Simulation summary

According to r2SCAN+rVV10 with HSE06 band edges, a Bi vacancy defect (v(Bi)) in Bi2Ca2Se5 (space group P-3m1, trigonal) (remark: further charges may be stable) has a zero-phonon energy for hole capture at a centre of charge 0 of 1.03 eV, a dFC (hole capture, initial charge state 0) of 0.53 eV, an average phonon energy for hole capture in charge state 0 of 13 meV, a HR factor S, lower limit (h⁺ capture, charge state 0) of 41.6, a classical NMP hole-capture barrier (initial charge state 0) of 0.12 eV and a peak photon energy emitted if hole capture by the 0 charge state is radiative of 0.50 eV.
According to DFT (r2SCAN), Ga4Ru2Y3 (space group C2/m, monoclinic) has a Re εr at 633 nm wavelength of -0.58 and an imaginary relative permittivity (2nk) at 633 nm of 18.
At the DFT (r2SCAN) level, Cr3SiV (space group R3m, rhombohedral) shows a net spin moment of 0.0 μB per atom.
At the DFT (r2SCAN) level, Ca2PtGeSi2 (space group Fmmm) shows a Re εr at 633 nm wavelength of 8.2 and an imaginary relative permittivity (2nk) at 633 nm of 11.
According to r2SCAN+rVV10 with HSE06 band edges, Al on the S site (Al(S)) in Al2Mg2S5 (space group P-3m1, trigonal) (Wyckoff position 2d (1/3, 2/3, 0.39), most favorable growth conditions for the defect) (remark: further charges may be stable) has a defect formation energy of the +1 charge state for EF at the valence band edge of 1.19 eV, a defect formation energy of the -1 charge state for EF at the valence band edge of 4.82 eV, a defect formation energy of the -2 charge state for EF at the valence band edge of 7.38 eV and a defect formation energy of the -3 charge state for EF at the valence band edge of 9.71 eV.
According to DFT (r2SCAN), FeZr3 (space group C2/m, monoclinic) has a magnetic ordering temperature in the mean-field approximation of 476 K, a Weiss temperature θW of 256 K, a width of the magnon spectrum of 315 meV and a largest spin-wave velocity of 71 km/s.
At the HSE06 + SOC level, electrons in the conduction band of Cd2MgTe4Zn (space group I-4, tetragonal) shows a Seebeck coefficient S at T = 600 K and doping concentration 1e+18 cm⁻³ of -327 uV/K, a Seebeck coefficient S at T = 600 K and doping concentration 1e+19 cm⁻³ of -148 uV/K and a Seebeck coefficient S at T = 600 K and doping concentration 1e+20 cm⁻³ of -51 uV/K.
According to r2SCAN+U, NiCrO4·H2O (space group C2/c, monoclinic) has a Ni-projected ⟨ωph⟩ of 213 cm⁻¹, a Cr-projected ⟨ωph⟩ of 450 cm⁻¹, an O-projected ⟨ωph⟩ of 449 cm⁻¹ and a H-projected ⟨ωph⟩ of 1693 cm⁻¹.
According to r2SCAN+rVV10, Tl2PbIn2Cl6 (space group C2/m) has a mean atoms-in-molecules (AIM) basin volume for Tl of 32.4 Å³, a mean atoms-in-molecules (AIM) basin volume for Pb of 23.9 Å³, a mean atoms-in-molecules (AIM) basin volume for In of 29.6 Å³ and a mean atoms-in-molecules (AIM) basin volume for Cl of 32.4 Å³.
According to r2SCAN + SOC, eta-N3Ta2 (remark: The undoped crystal's own electrons and holes change the coefficient by 10 μV/K or more up to 10²¹ per cm³ at 300 K, up to 10²¹ at 600 K and up to 10²¹ at 900 K, and the second set's often at heavier doping and lower temperature too. Those values hang on the overlap, and on giving electrons and holes the same relaxation time. r2SCAN can close a real gap. HSE06 gives these bands no gap) has a S (undoped, τ ∝ 1/DOS, 300 K) of 13 uV/K, a S (undoped, τ ∝ 1/DOS, 600 K) of 26 uV/K and a S (undoped, τ ∝ 1/DOS, 900 K) of 40 uV/K.
According to hybrid DFT (HSE06), Cr5RbS8 (space group C2/m, monoclinic) (under biaxial strain of +1.5% in the (001) plane, other dimensions fixed) has a calculated bandgap energy of 1.7 eV.
At the DFT (r2SCAN) level, AlCa2O6Pt (space group P2_1/c, monoclinic) shows a formation energy per atom of -2.4 eV atom⁻¹.